Computed values

ZrTa5Nb4 (P4/mmm) by DFT-r2SCAN → Fermi-level DOS projected onto Zr 4d orbitals (per eV per Zr atom) 1.16, Fermi-level DOS projected onto Ta 5d orbitals (per eV per Ta atom) 1.10, Fermi-level DOS projected onto Nb 4d orbitals (per eV per Nb atom) 1.09
ErCr<sub>6</sub>Ge<sub>6</sub> (#38) by DFT-r2SCAN → mean Bader basin volume V<sub>Bader</sub> of Er 15.2 Å³, mean Bader basin volume V<sub>Bader</sub> of Cr 12.1 Å³, mean Bader basin volume V<sub>Bader</sub> of Ge 19.3 Å³
rutile O<sub>2</sub>Sn, Li<sub>i</sub> migration, q = +1 by DFT-r2SCAN (remark: this method missed its lab check) → migration barrier along [0 0 1] 0.13 eV
Sm<sub>2</sub>Te (No. 166) by DFT-HSE06 (remark: 4f moments left out) → magnetic moment per atom 0.07 μB per atom
CoLa<sub>2</sub>O<sub>6</sub>Pt (No. 14) by r²SCAN+U → average cobalt spin moment with its induced spin polarisation included 3 μB
P<sub>4</sub>Ti<sub>7</sub> (No. 12) by DFT-r2SCAN → elastic modulus c<sub>44</sub> 117 GPa, elastic modulus c<sub>55</sub> 93.1 GPa, elastic modulus c<sub>66</sub> 111 GPa, elastic modulus c<sub>15</sub> -8.5 GPa, elastic modulus c<sub>25</sub> 9.4 GPa, elastic modulus c<sub>35</sub> 13.9 GPa
ScGaTeO6 (P-31c), at 600 K by DFT-r2SCAN → size of cubic forces relative to harmonic forces in per cent for classical thermal motion 18, percentage contribution of four-phonon processes to the scattering of heat-carrying phonons 5, Wigner coherence term as a percentage of total κ<sub>L</sub> 10
MgAlCrS4 (Imma) by DFT-r2SCAN → single-axis rms displacement u<sub>rms</sub> (Mg, 298 K) 0.091 Å, single-axis rms displacement u<sub>rms</sub> (Al, 298 K) 0.087 Å, single-axis rms displacement u<sub>rms</sub> (Cr, 298 K) 0.076 Å, single-axis rms displacement u<sub>rms</sub> (S, 298 K) 0.082 Å
MnN (No. 216) by DFT-r2SCAN → intensity reflection coefficient at 450 nm 38 %, intensity reflection coefficient at 550 nm 49 %, intensity reflection coefficient at 633 nm 55 %, intensity reflection coefficient at 650 nm 56 %
ordered Mg<sub>0.5</sub>Cd<sub>0.5</sub>Se (112) (No. 115), top layer MgCdSe<sub>2</sub>, then MgCdSe<sub>2</sub> by r²SCAN+rVV10 → E<sub>surf</sub> 0.56 J/m2
AgSe<sub>2</sub>Tm (No. 164), carriers: holes by full matrix elements in PBEsol, on HSE06's bands → mobility of holes computed using the full matrix elements 51 cm²/(V s)
C<sub>3</sub>Ga<sub>2</sub>V<sub>5</sub> (No. 166) by DFT-r2SCAN → bulk modulus K 204 GPa